{"formula": "Co4Ca3P4", "sg": "I-43m", "xc": "r²SCAN", "D(E_F) [per eV per atom]": 0.29}
{"formula": "Hf2Fe3Ir", "sg": "R-3m", "xc": "r²SCAN", "400–700 nm absorption cross section per volume of a sphere in water in the small-particle limit [μm²/μm³]": 12, "700–1350 nm absorption cross section per volume of a sphere in water in the small-particle limit [μm²/μm³]": 3.6}
{"formula": "Rh6CrSc", "sg": "P4/mmm", "xc": "r²SCAN+SOC", "m_orb(Sc) for M ∥ c [μ_B]": -0.002, "Sc orbital moment for magnetization along the a axis [μ_B]": -0.003}
{"formula": "Fe2K2SeS3", "sg": "P1", "xc": "r²SCAN+rVV10", "calculated direct band gap [eV]": 1.36}